First-principles data

Compound & Symmetry & Functional & Real permittivity ε′ at 633 nm & Dielectric loss factor ε″ at 633 nm wavelength \\
\hline
HfTaTe4 & C2/m, no. 12 & r²SCAN+rVV10 & 2.9 & 6.3 \\